DFT results

La2GeS (R-3m) | r2SCAN+rVV10 | energy above the hull (EAH): 37 meV per atom | cohesive energy of the solid: 5.62 eV atom⁻¹ | total DOS at the Fermi energy: 0.23 per eV per atom | band-structure Sommerfeld coefficient γ_band: 2.12 mJ/(mol K²) | mass per unit volume: 5.63 g/cm3
LaAuSi (#71) | r2SCAN | energy above the hull (EAH): 14 meV per atom | cohesive energy of the solid: 4.93 eV atom⁻¹ | total DOS at the Fermi energy: 0.28 per eV per atom | band-structure Sommerfeld coefficient γ_band: 1.98 mJ/(mol K²) | mass per unit volume: 8.63 g/cm3 | formation energy with SOC: -0.951 eV atom⁻¹